Simulation summary

At the r2SCAN+rVV10 level, Fm3̄m aluminum(100) on P4/nmm calcium hydride chloride (001) shows a minimum interfacial distance of 3.59 Å and a dipole potential step across the interface of 0.198 eV. At the r2SCAN+rVV10 level, R3̄m diyttrium carbide (101̄4) on Fd3̄m lanthanum hafnate (110) shows a minimum interfacial distance of 2.17 Å and a dipole potential step across the interface of 0.60 eV. At the r2SCAN+rVV10 level, Im3̄m iron(100) on F4̄3m cadmium telluride (100) shows a minimum interfacial distance of 2.67 Å and a dipole potential step across the interface of -1.78 eV. According to r2SCAN+rVV10, Fm3̄m lanthanum monoselenide (100) on F4̄3m indium arsenide (100) has a minimum interfacial distance of 3.15 Å and a dipole potential step across the interface of -1.47 eV. At the r2SCAN+rVV10 level, P6/mmm YGa₂(112̄0) on Pm3̄m cesium chloride (110) shows a minimum interfacial distance of 2.73 Å and a dipole potential step across the interface of 2.33 eV. According to r2SCAN+rVV10, I4/mmm indium(110) on R3m indium monoselenide (0001) has a minimum interfacial distance of 3.40 Å and a dipole potential step across the interface of -0.24 eV. At the r2SCAN+rVV10 level, Pm-3m ScAl3(100) on P42/nmc HfO2(001) shows a minimum interfacial distance of 1.81 Å and a dipole potential step across the interface of 0.14 eV. At the r2SCAN+rVV10 level, Fm-3m Au(111) on Cmc21 Rb2S3(110) shows a minimum interfacial distance of 2.50 Å and a dipole potential step across the interface of 1.98 eV. According to r2SCAN+rVV10, P4₁2₁2 Ti₅Si₄(001) on Fm3̄m sodium iodide (100) has a minimum interfacial distance of 2.77 Å and a dipole potential step across the interface of 0.463 eV. At the r2SCAN+rVV10 level, Pm3̄m scandium trialuminide (110) on Fd3̄m lutetium stannate (110) shows a minimum interfacial distance of 1.79 Å and a dipole potential step across the interface of -0.204 eV. According to r2SCAN+rVV10, Fm3̄m actinium dihydride (111) on Fm3̄m cesium zirconium chloride (111) has a minimum interfacial distance of 2.91 Å and a dipole potential step across the interface of -0.838 eV. At the r2SCAN+rVV10 level, Pnnm nickel diantimonide (101) on F4̄3m gallium antimonide (110) shows a minimum interfacial distance of 2.43 Å and a dipole potential step across the interface of 0.245 eV. According to r2SCAN+rVV10, Fm3̄m gold(100) on Ia3̄ holmium oxide (110) has a minimum interfacial distance of 2.20 Å and a dipole potential step across the interface of 1.49 eV. At the r2SCAN+rVV10 level, C2/m titanium monoxide (201̄) on Pbcn calcium metaborate (101) shows a minimum interfacial distance of 2.06 Å and a dipole potential step across the interface of 0.43 eV. At the r2SCAN+rVV10 level, P6/mmm ZrB2(0001) on P63mc AlN(11-20), fit 4 shows a minimum interfacial distance of 2.32 Å and a dipole potential step across the interface of 1.13 eV. At the r2SCAN+rVV10 level, Fd3̄m YNi₂(110) on I4₁md niobium arsenide (001), fit 2 shows a minimum interfacial distance of 2.45 Å. According to r2SCAN+rVV10, Ibam Ti₆Ge₅(010) on Pnma gadolinium orthogallate (100) has a minimum interfacial distance of 1.86 Å and a dipole potential step across the interface of 0.21 eV. At the r2SCAN+rVV10 level, Im-3m Nb(110) on I4/m CsAgO(101) shows a minimum interfacial distance of 2.02 Å and a dipole potential step across the interface of 3.45 eV. According to r2SCAN+rVV10, P4/mmm manganese aluminum (201) on P6₃/mmc boron nitride (0001) has a minimum interfacial distance of 2.91 Å and a dipole potential step across the interface of 0.91 eV. At the r2SCAN+rVV10 level, Pm-3m LuPd(110) on P21/c As2Se3(010) shows a minimum interfacial distance of 2.40 Å and a dipole potential step across the interface of -1.24 eV. According to r2SCAN+rVV10, Pna2₁ magnesium silicon nitride (010) on Fd3̄m carbon(110) has a minimum interfacial distance of 1.44 Å. At the r2SCAN+rVV10 level, Pbam Ru₅Si₃(110) on Fd3̄m germanium(110) shows a minimum interfacial distance of 2.44 Å and a dipole potential step across the interface of 0.22 eV. According to r2SCAN+rVV10, Fd3̄m LaRu₂(110) on I4̄2d CuBS₂(101) has a minimum interfacial distance of 2.27 Å and a dipole potential step across the interface of -0.85 eV. According to r2SCAN+rVV10, Fd3̄m ZrMo₂(100) on I4̄2d magnesium silicon arsenide (101) has a minimum interfacial distance of 2.49 Å and a dipole potential step across the interface of -0.33 eV.